DFT-HSE06 gives Ga on Ag's site in α-AgGaO2 (space group R-3m) (remark: further charges may be stable) a zero phonon line (hole capture at charge 0) of 1.02 eV, a relaxation energy (hole capture at charge 0) of 0.53 eV, a mean phonon energy (hole capture at charge 0) of 47 meV, a lower bound on the Huang Rhys factor (hole capture at charge 0) of 11.3, a classical barrier to nonradiative capture (hole capture at charge 0) of 0.11 eV and an emission peak if radiative (hole capture at charge 0) of 0.48 eV.
DFT-HSE06 predicts that a Cr_Al center in alpha-alumina (space group R-3c, No. 167) (remark: further charges may be stable) has a zero phonon line (hole capture at charge -1) of 5.98 eV, a relaxation energy (hole capture at charge -1) of 1.58 eV, a mean phonon energy (hole capture at charge -1) of 78 meV, a lower bound on the Huang Rhys factor (hole capture at charge -1) of 20.1, a classical barrier to nonradiative capture (hole capture at charge -1) of 3.07 eV and an emission peak if radiative (hole capture at charge -1) of 4.40 eV.
r²SCAN+rVV10 with HSE06 band edges gives a Va_F center in Ca₂BiF (space group P2₁/c, No. 14) a zero phonon line (electron capture at charge +1) of 1.05 eV, a relaxation energy (electron capture at charge +1) of 0.44 eV, a mean phonon energy (electron capture at charge +1) of 24 meV, a lower bound on the Huang Rhys factor (electron capture at charge +1) of 18.4, a classical barrier to nonradiative capture (electron capture at charge +1) of 0.21 eV and an emission peak if radiative (electron capture at charge +1) of 0.61 eV.
r²SCAN with HSE06 band edges predicts that a Sn_Bi center in BiScO₄ (space group Cmmm, No. 65) (remark: further charges may be stable) has a zero phonon line (electron capture at charge 0) of 1.12 eV, a relaxation energy (electron capture at charge 0) of 0.77 eV, a mean phonon energy (electron capture at charge 0) of 49 meV, a lower bound on the Huang Rhys factor (electron capture at charge 0) of 15.7 and a classical barrier to nonradiative capture (electron capture at charge 0) of 0.04 eV.
r²SCAN with HSE06 band edges gives a Ge_Al center in θ-aluminum fluoride (site 2c at 0.25 0.25 0.09) a zero phonon line (hole capture at charge -1) of 5.65 eV, a relaxation energy (hole capture at charge -1) of 2.36 eV, a mean phonon energy (hole capture at charge -1) of 61 meV, a lower bound on the Huang Rhys factor (hole capture at charge -1) of 38.5 and an emission peak if radiative (hole capture at charge -1) of 3.29 eV.
r²SCAN+rVV10 with HSE06 band edges gives an Yᵢ center in YAuS₂ (space group R-3m, No. 166) (remark: further charges may be stable) a zero phonon line (electron capture at charge +3) of 1.81 eV, a relaxation energy (electron capture at charge +3) of 0.56 eV, an emission peak if radiative (electron capture at charge +3) of 1.25 eV and an emission width at 300 K (electron capture at charge +3) of 0.40 eV.
r²SCAN with HSE06 band edges gives a Se_P center in beryllium diphosphide (space group C2/c, No. 15) (site 8f at 0.17 0.06 0.92) a zero phonon line (hole capture at charge 0) of 1.07 eV, a relaxation energy (hole capture at charge 0) of 0.15 eV, a mean phonon energy (hole capture at charge 0) of 38 meV, a lower bound on the Huang Rhys factor (hole capture at charge 0) of 4.1, a classical barrier to nonradiative capture (hole capture at charge 0) of 1.36 eV and an emission peak if radiative (hole capture at charge 0) of 0.92 eV.
r²SCAN+rVV10 with HSE06 band edges predicts that a Hᵢ center in barium trisulfide (space group P-42₁m, No. 113) has a zero phonon line (electron capture at charge 0) of 1.39 eV, a relaxation energy (electron capture at charge 0) of 0.75 eV, an emission peak if radiative (electron capture at charge 0) of 0.64 eV and an emission width at 300 K (electron capture at charge 0) of 0.49 eV.